{"compound": "C7H4OClF", "space_group": "P21/c", "method": "G0W0 from r²SCAN, before the exciton", "computed G0W0 band gap without excitonic effects [eV]": 5.94}